[r²SCAN] sodium octafluoroprotactinate(V) [I4/mmm]: splitting of the top two valence bands = 0.01 eV
[r²SCAN] NaCuThS₃ (sodium copper thorium sulfide) [Cmcm]: splitting of the top two valence bands = 0.00 eV
[r2SCAN+rVV10] BaSrSn₂Se₄ (barium strontium tin selenide) [P2/m]: splitting of the top two valence bands = 0.37 eV
[r²SCAN] Ag₄SiS₄ [C2]: splitting of the top two valence bands = 0.41 eV
[r²SCAN] K2CaNb2O7 [I4/mmm]: splitting of the top two valence bands = 0.00 eV
[r2SCAN+rVV10] CsTmZnSe₃ (cesium thulium zinc selenide) [Cmcm]: splitting of the top two valence bands = 0.08 eV
[r²SCAN] intermetallic ZrIrZnAl [F-43m]: splitting of the top two valence bands = 0.00 eV
[r2SCAN+rVV10] ordered Hf₀.₇₅Zr₀.₂₅S₂ [R-3m]: splitting of the top two valence bands = 0.00 eV
[r2SCAN+rVV10] Ba₂ZrS₄ (barium zirconium sulfide) [P2₁/m]: splitting of the top two valence bands = 0.05 eV
[r2SCAN+rVV10] lutetium bromide [R-3]: splitting of the top two valence bands = 0.06 eV
[r2SCAN+rVV10] Rb₃Cs₃Te₂Se₄ [P-62m]: splitting of the top two valence bands = 0.00 eV
[r²SCAN] CaGe3Se4 [Pm]: splitting of the top two valence bands = 0.42 eV
[r2SCAN+rVV10] C₁₁H₁₅ClN₄O₂ [P-1]: splitting of the top two valence bands = 0.00 eV
[r²SCAN] lutetium fluoride [P-3m1]: splitting of the top two valence bands = 0.33 eV
[r2SCAN+rVV10] ordered Rb₀.₅K₀.₅Cl [R-3m]: splitting of the top two valence bands = 0.00 eV
[r²SCAN] CaAgP (calcium silver phosphide) [Pnma]: splitting of the top two valence bands = 0.46 eV
[r²SCAN] YScOSe2 [P4/nmm]: splitting of the top two valence bands = 0.00 eV
[r2SCAN+rVV10] Rb₂PbCeS₄ (rubidium lead cerium sulfide) [P2/m]: splitting of the top two valence bands = 0.71 eV
[r²SCAN] AgGa₅Se₈ (silver gallium selenide) [C2]: splitting of the top two valence bands = 0.08 eV
[r2SCAN+rVV10] K₂AcBiTe₄ (potassium actinium bismuth telluride) [P2/m]: splitting of the top two valence bands = 0.00 eV
[r2SCAN+rVV10] C₃₈H₃₈O₂ [P-1]: splitting of the top two valence bands = 0.97 eV
[r²SCAN] ScAuBaSe₂S [Cmcm]: splitting of the top two valence bands = 0.18 eV
[r²SCAN] NbMgCaO₄F [C2/c]: splitting of the top two valence bands = 0.00 eV
[r2SCAN+rVV10] HfK₂Br₂Cl₄ [C2/m]: splitting of the top two valence bands = 0.00 eV
[r2SCAN+rVV10] Bi₃ScS₆ (bismuth scandium sulfide) [R-3]: splitting of the top two valence bands = 0.00 eV
[r²SCAN] CsH₂ (cesium hydride) [C2/m]: splitting of the top two valence bands = 0.03 eV
[r2SCAN+rVV10] ZrRb₂Br₄Cl₂ [I4/mmm]: splitting of the top two valence bands = 0.21 eV
[r2SCAN+rVV10] ordered Mg₀.₅Zn₀.₅Po [I-42d]: splitting of the top two valence bands = 0.00 eV
[r²SCAN] Na2NHSO3 [Pccn]: splitting of the top two valence bands = 0.00 eV
[r²SCAN] Pm₃DyO₆ (promethium dysprosium oxide) [R-3]: splitting of the top two valence bands = 0.00 eV
[r²SCAN] langasite [P3]: splitting of the top two valence bands = 0.00 eV
[r²SCAN] Sr₂ErBiO₆ (strontium erbium bismuth oxide) [P2₁/c]: splitting of the top two valence bands = 0.00 eV